With r²SCAN with HSE06 band edges, we obtain for largely disordered BeZn on amorphous HfO2 with 7 O/nm² between them (remark: a learned potential made the glass; doubtful) a p-type barrier height of 4.236 eV.
With r²SCAN+rVV10, we obtain for the (001) surface of La8SnBi5 (space group I-4) (ending in 2 La over 2 Bi) a work function φ of 2.74 eV.
With PBEsol, we obtain for rhombohedral intermetallic Pd2CuSn4 (space group R-3m, no. 166) (applied [0001]–[1-100] shear of +3.6%) a lowest zone-centre optic mode frequency (negative when imaginary) of 50.96 cm-1.
Calculations on trigonal intermetallic Y2Pd3PtIn2 (space group P3m1, no. 156) with r2SCAN yield a DOS at E_F with SOC of 0.58 per eV per atom.
With r2SCAN, we obtain for NiTi on top of a-Al2O3 (remark: a learned potential made the glass) a vacuum work function of the electrode cleaved from the insulator of 3.587 eV and a work per unit area to separate the interface without relaxation of 2.907 J m⁻².
With r²SCAN+rVV10 and r²SCAN, we obtain for hexagonal potassium zinc antimonide KZnSb (space group P-6m2, no. 187) a ν of the strongest IR band of 215 cm-1, an infrared intensity I_IR of the strongest IR-active phonon of 308 km/mol, a total IR intensity of 414 km/mol and a wavenumber of the highest-lying longitudinal polar phonon of 231 cm-1.
With r2SCAN, we obtain for orthorhombic copper scandium tin sulfide CuScSnS4 (space group Imma, no. 74) (at a temperature of 600 K) a phonon frequency below which 50% of the heat is carried of 39 cm-1 and a phonon frequency below which 90% of the heat is carried of 108 cm-1.
Calculations on hexagonal InSiPSe (space group P6_3mc, no. 186) with r²SCAN+rVV10 yield a bulk modulus B of 34 GPa.
Calculations on orthorhombic intermetallic HfRhAu2 (space group Pmmn, no. 59) with r2SCAN yield a bulk modulus B of 190 GPa.
Calculations on hexagonal lithium tantalum oxide LiTaO2 (space group P6_3/mmc, no. 194) with r2SCAN yield an effective mass of electrons of 2.40 mₑ.
Calculations on MgGeSb2 (space group I-42d) with r²SCAN+rVV10 yield an average vibrational frequency of the magnesium atoms of 228 cm-1, an average vibrational frequency of the germanium atoms of 173 cm-1 and an average vibrational frequency of the antimony atoms of 112 cm-1.
Calculations on TlHPO3 (space group P21/c) with HSE06 yield a calculated energy band gap of 4.49 eV.
With PBEsol, we obtain for IrCo2PdGa4 (space group C2/m) (R-3m order) a volume per atom of 12.9 Å³/atom.
Calculations on triclinic gallium selenide GaSe2 (space group P-1, no. 2) with r²SCAN+rVV10 yield an effective mass of electrons of 0.50 mₑ.
With PET-OMat-S (machine-learned potential), we obtain for monoclinic hafnium molybdenum tin sulfide HfMoSn2S8 (space group C2/m, no. 12) ((010) biaxial strain, ε = +1.5%) an E(ε) − E(0) of 2.730 meV atom⁻¹ and an average in-plane normal stress (+ tensile, − compressive) of 1.179 GPa.
Calculations on p-type conduction in monoclinic Ag2ZnSiO4 (space group Pc, no. 7) with HSE06+SOC yield an absolute Seebeck coefficient S(T = 900 K) at doping level N = 1e+18 cm⁻³ of 854 uV/K, an absolute Seebeck coefficient S(T = 900 K) at doping level N = 1e+19 cm⁻³ of 656 uV/K, an absolute Seebeck coefficient S(T = 900 K) at doping level N = 1e+20 cm⁻³ of 458 uV/K and an absolute Seebeck coefficient S(T = 900 K) at doping level N = 1e+21 cm⁻³ of 259 uV/K.
With r2SCAN, we obtain for tetragonal Zr2CrNiIr2Al2 (space group P-4m2, no. 115) a DOS at E_F with SOC of 0.20 per eV per atom and a spin-orbit-corrected cohesive energy E_coh of 5.63 eV per atom.
Calculations on hexagonal scandium cobalt aluminum germanide Sc3CoAl3Ge2 (space group P-62m, no. 189) ((10-10) biaxial strain, ε = +1%) with r2SCAN yield a lowest zone-centre optic mode frequency (negative when imaginary) of 170.2 cm-1.
Calculations on a La_{Sr} center in tetragonal Sr4As2O (space group I4/mmm, no. 139) (Wyckoff position 4c at (0, 0.5, 0)) with HSE06 yield a (1+/0) defect level above the top of the valence band of 1.83 eV and a (1+/0) defect level below the bottom of the conduction band of 0.00 eV.
Calculations on orthorhombic magnesium tantalum nitride MgTa2N4 (space group Cmcm, no. 63) with r²SCAN+SOC (remark: The undoped crystal's own electrons and holes change the coefficient by 10 μV/K or more up to 10¹⁸ per cm³ at 900 K, and the second set's often at heavier doping and lower temperature too. Those values hang on the gap, and on giving electrons and holes the same relaxation time. r2SCAN usually makes a gap too narrow. HSE06 gives these bands a gap of 1.29 eV) yield a thermoelectric power of the undoped crystal at 600 K with density-of-states scattering of 320 uV/K and a thermoelectric power of the undoped crystal at 900 K with density-of-states scattering of 87 uV/K.
Calculations on cubic molybdenum selenide MoSe2 (space group Pa-3, no. 205) with r2SCAN yield a volume per atom of 20.8 Å³/atom.
With PBEsol, we obtain for Ba3FeBi2O9 (space group P-3m1) (+2.25% shear strain between [11-20] and [1-100]) a density of states N(E) averaged over approximately E_F ± 0.4 eV of 0.190 states/eV per atom, a DOS spin polarization near E_F of -40.08 %, a maximum local spin moment of 2.632 μ_B, an E(ε) − E(0) of 1.378 meV atom⁻¹ and a shear component of the stress tensor of 1.309 GPa.
With r2SCAN, we obtain for tetragonal AgCu2SbSe4 (space group I-42m, no. 121) a dω/dP of the highest-frequency phonon of 5.4 cm-1/GPa, a Grueneisen coefficient of the highest-lying vibrational mode of 1.50, a minimum phonon Gruneisen parameter with a low-frequency cutoff of 50 cm-1 of -0.9 and a K of 60 GPa.
With r2SCAN, we obtain for orthorhombic intermetallic NbRu2CoAl2 (space group Pmma, no. 51) a net magnetization of 0.04 μ_B/atom.
With r²SCAN+rVV10, we obtain for tetragonal zinc bromide ZnBr2 (space group I4_1/acd, no. 142) an avg. Bader vol. (Zn) of 13.6 Å³ and an avg. Bader vol. (Br) of 36.0 Å³.
With LDA against the same mixture, we obtain for monoclinic gallium oxide Ga3O4 (space group C2/m, no. 12) (compare: mixture) an energy above the competing phase assemblage in the local-density approximation of 24 meV atom⁻¹.
With r²SCAN+SOC, we obtain for conduction electrons in triclinic Sr3Si2B6O16 (space group P-1, no. 2) an absolute Seebeck coefficient S(T = 600 K) at doping level N = 1e+18 cm⁻³ of -503 uV/K, an absolute Seebeck coefficient S(T = 600 K) at doping level N = 1e+19 cm⁻³ of -307 uV/K, an absolute Seebeck coefficient S(T = 600 K) at doping level N = 1e+20 cm⁻³ of -131 uV/K and an absolute Seebeck coefficient S(T = 600 K) at doping level N = 1e+21 cm⁻³ of -63 uV/K.
Calculations on trigonal TlCdAsBr6 (space group P312, no. 149) with HISS+SOC yield an effective mass of electrons of 0.89 mₑ.
Calculations on tetragonal bismuth platinum indium oxide BiPtInO6 (space group P4_2nm, no. 102) with HSE06 yield a calculated minimum direct energy gap of 1.03 eV, a calculated E_g^SOC of 1.12 eV and a calculated smallest direct gap including spin–orbit coupling (SOC) of 1.16 eV.
Calculations on orthorhombic K2FeC4O4 (space group Fddd, no. 70) with r2SCAN yield a hole eff. mass (c direction) of 8.7 mₑ, a m_h* (∥ a) of 10 mₑ and a hole eff. mass (b direction) of 27 mₑ.
Calculations on rhombohedral yttrium aluminum telluride Y3AlTe6 (space group R-3, no. 148) (at 4 GPa) with r2SCAN yield a calculated E_g^dir of 1.318 eV.
Calculations on rhombohedral Ba4N2FI (space group R-3m, no. 166) with HSE06 yield a lowest zone-centre optic mode frequency (negative when imaginary) of 24.20 cm-1.